Calculated properties

compound; symmetry; system; theory; remark; result
cadmium cyanamide (CdCN2); I-42d, tetragonal; biaxially strained by +0.75% in the (100) plane; HSE06; -; lowest optical phonon at the zone centre (negative if imaginary) 33.85 cm⁻¹
scandium indium aluminum nitride Sc5InAlN7; R3m, rhombohedral; -; PBEsol; -; lowest optical phonon at the zone centre (negative if imaginary) 82.87 cm⁻¹
CaO6SiTe; P-6c2, hexagonal; -; r²SCAN+D3(BJ)-ATM; -; "lowest optical phonon at the zone centre (negative if imaginary) 64.24 cm⁻¹; mean electronic relative permittivity 3.200; long-wavelength refractive index (mean over directions) 1.789; birefringence (extraordinary less ordinary index) -0.147"
lanthanum iron aluminum carbide La2Fe2Al2C; C2/m, monoclinic; biaxially strained by +0.8% in the (001) plane; r2SCAN; -; lowest optical phonon at the zone centre (negative if imaginary) 101.1 cm⁻¹
intermetallic FeRu3Ga12; Amm2, orthorhombic; -; HSE06; -; lowest optical phonon at the zone centre (negative if imaginary) 71.00 cm⁻¹
lead strontium sulfide PbSr3S4; P4/mmm, tetragonal; with the lattice vectors of BaSr3S4; PBEsol; doubtful: two programs disagree under PBEsol; lowest optical phonon at the zone centre (negative if imaginary) -49.69 cm⁻¹
lutetium lanthanum oxide LuLaO2; R-3m, rhombohedral; -; PBEsol; -; "lowest optical phonon at the zone centre (negative if imaginary) 109.7 cm⁻¹; resistivity from phonons at 300 K (in the basal plane) 11.18 μΩ cm; resistivity from phonons at 300 K (along c) 43.15 μΩ cm; electron-phonon coupling constant λ 0.199; electrons' mean free path at 300 K 15.51 nm"
S2SnTe2Zr; P3m1, trigonal; uniaxially strained by +0.75% along [11-20]; r²SCAN+D3(BJ); -; lowest optical phonon at the zone centre (negative if imaginary) 21.59 cm⁻¹
TaNbMo4; P-3m1; -; HSE06; -; lowest optical phonon at the zone centre (negative if imaginary) 165.5 cm⁻¹
Cu5Ge; C2/m; -; r2SCAN; -; lowest optical phonon at the zone centre (negative if imaginary) 117.4 cm⁻¹
AsH4Tl; C2, monoclinic; -; PBEsol; -; "lowest optical phonon at the zone centre (negative if imaginary) 33.10 cm⁻¹; mean electronic relative permittivity 8.398; long-wavelength refractive index (mean over directions) 2.898"
intermetallic Ti3Cu4; I4/mmm, tetragonal; -; PET-OMat-S (machine-learned potential); -; lowest optical phonon at the zone centre (negative if imaginary) 111.2 cm⁻¹
intermetallic TaNi5; F-43m, cubic; -; PBEsol; -; lowest optical phonon at the zone centre (negative if imaginary) 99.30 cm⁻¹
intermetallic RhAuSn2; P-3m1, trigonal; -; MACE-MPA-0 (machine-learned potential); -; lowest optical phonon at the zone centre (negative if imaginary) 71.22 cm⁻¹
intermetallic MnPdNi4; F-43m, cubic; -; MACE-MPA-0 (machine-learned potential); -; lowest optical phonon at the zone centre (negative if imaginary) 71.46 cm⁻¹
TaV2C2; R-3m; on the lattice of HfV2C2; MACE-MPA-0 (machine-learned potential); -; lowest optical phonon at the zone centre (negative if imaginary) 128.3 cm⁻¹